DFT results

Compound, Symmetry, Method, Remark, Result
rhombohedral Zr2BiLiO6, R3, PBEsol, -, "cell volume (hexagonal axes, 30 atoms) 391.1 Å³"
Cs3Bi, Fm-3m, r²SCAN+rVV10, -, volume of the unit cell (16 atoms) 783.2 Å³; volume per atom 48.95 Å³
Cu3SbS4, P-43m, PET-OMat-S (machine-learned potential), -, volume of the unit cell (8 atoms) 158.9 Å³
CaRhS3, Cmcm, SevenNet-l3i5 (machine-learned potential), doubtful: it relaxed to a cell whose proportions differ from the given one's by over 8%, cell volume V (Z = 4) 379.2 Å³
rhombohedral AlIn3P4, R3m, MACE-MPA-0 (machine-learned potential), -, unit cell volume (hexagonal axes) 601.6 Å³; number of atoms in the cell 24
orthorhombic Ir2ThB2, Fddd, r²SCAN, -, volume of the conventional unit cell (40 atoms) 604.4 Å³
cubic YKFr2Br6, Fm-3m, r²SCAN, -, unit cell volume 1644 Å³; number of formula units Z 4
AgPtO2, P2/m, r²SCAN, -, unit-cell volume 108.6 Å³; number of formula units Z 2; volume per atom 13.58 Å³
orthorhombic Co2MnGd2, Immm, MACE-MPA-0 (machine-learned potential), not the ground state, volume of the conventional unit cell 185.5 Å³; number of atoms in the cell 10; volume per atom 18.55 Å³
rhombohedral Sc2Nd2BaLi2Te6, R-3m, r²SCAN, -, "cell volume V (hexagonal axes, Z = 3) 1138 Å³"
cubic SnLiMg, F-43m, PET-OMat-S (machine-learned potential), -, conventional cell volume (Z = 4) 262.5 Å³
cubic PtTe3, Ia-3d, r²SCAN+rVV10, -, conventional cell volume (Z = 16) 1642 Å³